compound; space group; system; theory; magnetization M [μB per atom]
WFe₃Al₂; P4/mmm, tetragonal; -; r2SCAN; 0.00
NaLiSiB3; R-3m; -; r2SCAN; 0.00
Ho₂CN₂O₂; P-3m1, trigonal; at a pressure of 10 GPa; r2SCAN; 1.14
Sr₂Pb₂CuFeO₆; Pmc2₁, orthorhombic; -; r2SCAN+U; 0.00